DFT results

crystal	space group	method	remark	result
ordered Mg<sub>0.5</sub>Zn<sub>0.5</sub>O	Pmn2<sub>1</sub>	AM05	-	unit cell volume (8 atoms) 96.06 Å³; volume per atom 12.01 Å³
Hf<sub>2</sub>N<sub>2</sub>Te	Immm	r2SCAN+rVV10	-	cell volume 189.5 Å³; number of formula units Z 2
VSbO4	P21/m	r2SCAN+D4	-	unit cell volume 186.6 Å³; number of atoms in the cell 12
Eu	Im-3m	RPBE	-	cell volume V 91.54 Å³; number of atoms in the cell 2
NOSc<sub>2</sub>	R-3m	r²SCAN	-	volume of the unit cell (hexagonal axes) 134.0 Å³; number of atoms in the cell 12; volume per atom 11.17 Å³
O<sub>4</sub>SnSr<sub>2</sub>	P2<sub>1</sub>/c	HSE	-	cell volume 464.0 Å³; number of formula units Z 4
Co<sub>3</sub>Si<sub>2</sub>Zr	P6/mmm	r²SCAN	-	unit-cell volume (6 atoms) 75.42 Å³
Ba<sub>3</sub>Cl<sub>2</sub>Ge	C2/c	r2SCAN+rVV10	-	unit cell volume (24 atoms) 854.6 Å³
BN	P-6m2	r2SCAN+rVV10	-	unit cell volume (Z = 2) 35.23 Å³
Mg2CdZnSe4	P3m1	PET-OMat-S (machine-learned potential)	-	unit cell volume 214.8 Å³; number of formula units Z 1; volume per atom 26.85 Å³
BPt<sub>2</sub>Re<sub>2</sub>	P6<sub>3</sub>/mmc	r²SCAN	-	unit cell volume (Z = 2) 133.1 Å³
SrGaP	P3m1	r²SCAN	-	conventional cell volume (3 atoms) 73.30 Å³
CLa<sub>2</sub>Mn<sub>2</sub>Si<sub>2</sub>	C2/m	PET-OMat-S (machine-learned potential)	-	unit cell volume 254.7 Å³; number of formula units Z 2; volume per atom 18.19 Å³
AsGaGe<sub>2</sub>	Pmn2<sub>1</sub>	r²SCAN	-	volume of the conventional unit cell 183.1 Å³; number of atoms in the cell 8; volume per atom 22.89 Å³
Ca<sub>12</sub>Fe<sub>8</sub>O<sub>48</sub>Si<sub>4</sub>SnZr<sub>7</sub>	P-1	r2SCAN+U	-	volume of the unit cell 1004 Å³; number of atoms in the cell 80
BrNSr<sub>2</sub>	R-3m	r2SCAN+rVV10	-	cell volume (hexagonal axes, Z = 3) 290.0 Å³
pyrite IrO<sub>2</sub>	-	GGA-PBEsol	-	unit-cell volume 115.0 Å³; number of atoms in the cell 12
Ba<sub>2</sub>O<sub>6</sub>SrTe	R-3	PET-MAD-S 1.6 (machine-learned potential)	-	unit cell volume (hexagonal axes, 30 atoms) 477.4 Å³
CaMgMn<sub>3</sub>O<sub>8</sub>	Cm	GGA-PBEsol	-	unit cell volume 278.0 Å³; number of formula units Z 2
Fe	Fm-3m	PET-OMat-S (machine-learned potential)	-	cell volume 41.31 Å³; number of atoms in the cell 4
C<sub>2</sub>N<sub>2</sub>VW<sub>3</sub>	R-3m	GGA-PBEsol	-	unit cell volume (hexagonal axes) 234.3 Å³; number of formula units Z 3
BPt<sub>4</sub>	P4/nmm	r²SCAN	-	volume of the conventional unit cell 139.2 Å³; number of formula units Z 2
BaO<sub>6</sub>SrWZn	F-43m	LDA	-	unit cell volume 500.5 Å³; number of atoms in the cell 40
In4Te3Se	Pmn21	r2SCAN+rVV10	-	cell volume (16 atoms) 585.0 Å³
Bi<sub>3</sub>RhSr	Pmn2<sub>1</sub>	r2SCAN+rVV10	-	unit cell volume (10 atoms) 286.3 Å³
Ag<sub>3</sub>Ca<sub>2</sub>In	Cm	GGA-PBEsol	-	unit cell volume (Z = 2) 278.2 Å³; volume per atom 23.19 Å³
W2CoNiSi2	Ama2	r²SCAN	-	unit cell volume 289.0 Å³; number of atoms in the cell 24; volume per atom 12.04 Å³
MgNi4Zn5Ge2	Imma	r2SCAN+rVV10	-	cell volume V 629.8 Å³; number of atoms in the cell 48; volume per atom 13.12 Å³
FeO<sub>6</sub>RuSr<sub>2</sub>	Fm-3m	MS2	-	unit cell volume 484.0 Å³; number of atoms in the cell 40
LaRhSi	P4/nmm	r²SCAN	doubtful: it relaxed to a cell whose proportions differ from the given one's by over 8%	volume of the conventional unit cell (Z = 2) 132.5 Å³; volume per atom 22.08 Å³
Li5Sr	P6/mmm	r²SCAN	-	cell volume (Z = 1) 164.8 Å³
AsKMn<sub>3</sub>Te<sub>2</sub>	Immm	r²SCAN	-	volume of the conventional unit cell 818.2 Å³; number of formula units Z 4